Computed values

formula & space group & case & method & result \\
\hline
tetragonal YC2 & I4/mmm & +1.5% shear strain between [001] and [100] & PBEsol & min. optical phonon freq. at Γ (imag. as negative) 339.9 cm⁻¹ \\
gallium(III) antimonide & - & at p = 0.5 GPa & CHGNet 0.3.0+D3(BJ) (machine-learned potential) & cell volume per atom 27.9 A^3/atom \\